Calculated properties

compound & symmetry & system & theory & remark & result \\
\hline
Mg3TeSe2 & Cc & selenium vacancy, 4a site at (0.39, 0.25, 0.63) & r2SCAN+rVV10 with HSE06 band edges & further charges may be stable & ε(+2/0) − Ev 1.58 eV; Ec − ε(+2/0) 1.66 eV; ε(0/-1) − Ev 3.08 eV; Ec − ε(0/-1) 0.17 eV \\
MoNi & P4/mmm & - & LDA & - & min. optical phonon freq. at Γ (imag. as negative) 185.5 cm-1 \\
I-43m Li3NbO4(110) on Pn-3m Cu2O(110) & - & - & r2SCAN+rVV10 & - & work per unit area to separate the interface into two free surfaces 1.12 J/m^2; shortest film–substrate distance 1.82 Å; interface dipole potential -1.00 eV \\
Ni4CuZn7 & P-1 & - & r2SCAN & - & mean Bader charge on nickel atoms -0.25 e; mean Bader charge on copper atoms -0.16 e; mean Bader charge on zinc atoms 0.17 e \\
CuCsS & Cmcm & - & optPBE-vdW & doubtful: it includes the strain energy of another functional's geometry & ΔHf -0.91 eV per atom \\
crystalline HfWN2 on amorphous HfO2 with 4.5 O/nm² between them & - & - & r2SCAN & a learned potential made the glass; this method failed its lab check & effective metal work function 4.322 eV \\
TiTaNbAl & F-43m & on the lattice of TiTaMoAl & AM05 & - & DOS near EF (about ±0.2 eV) 0.853 states/eV per atom; ⟨vF⟩ 3.080 10⁵ m/s \\
InCuGeSe4 & I-4 & germanium on the indium site & r2SCAN+rVV10 with HSE06 band edges & - & ε(+1/0) − Ev 1.22 eV; Ec − ε(+1/0) 0.52 eV; ε(0/-1) − Ev 1.40 eV; Ec − ε(0/-1) 0.34 eV \\
LuGaO3 & P2/m & - & GAM & - & conduction-band effective mass 0.42 mₑ \\
AlZnCu4TiSc & P4/mmm & - & r2SCAN & - & 3d orbital population per Sc atom (occupied states) 2.2; Sc 3d-band center vs. EF (occupied states) -2.17 eV; 3d orbital population per Ti atom (occupied states) 3.1; Ti 3d-band center vs. EF (occupied states) -2.03 eV; 3d orbital population per Cu atom (occupied states) 9.7; Cu 3d-band center vs. EF (occupied states) -3.55 eV \\
NbU3Rb2O12 & C2/m & - & r2SCAN+U & - & conduction-band effective mass along b 11 mₑ \\
MgCd5S4TeSe & Pm & - & r2SCAN+D3(BJ)-ATM & doubtful: it includes the strain energy of another functional's geometry & energy relative to the composition-weighted average of Cd5MgS4Se2 and Cd5MgS4Te2 in their Pmm2 forms 0.569 meV/atom \\